DFT results

Within r²SCAN, K2BaMo2O8 [R-3m] is found to have a mean Bader charge (K) of 0.88 e, a mean Bader charge (Ba) of 1.68 e, a mean Bader charge (Mo) of 2.66 e and a mean Bader charge (O) of -1.10 e. Within r²SCAN, LaMgPd [P-62m] is found to have a mean Bader charge (La) of 1.28 e, a mean Bader charge (Mg) of 1.22 e and a mean Bader charge (Pd) of -2.49 e. Within r²SCAN, lithium yttrium beryllium hydride (LiYBe₂H₈) [No. 164] is found to have a mean Bader charge (Li) of 0.89 e, a mean Bader charge (Y) of 2.08 e, a mean Bader charge (Be) of 1.63 e and a mean Bader charge (H) of -0.78 e. VSbO₂F₆ [No. 2] was studied in r2SCAN+rVV10, where its mean Bader charge (V) equals 2.45 e, its mean Bader charge (Sb) equals 3.34 e, its mean Bader charge (O) equals -0.97 e and its mean Bader charge (F) equals -0.64 e.